[r2SCAN+rVV10 shifted to the HSE06 gap] CsAt₂F (No. 123): theoretical excess of the optical onset over the energy gap = 1.46 eV, E_onset (direct absorption, α = 10/μm) = 3.36 eV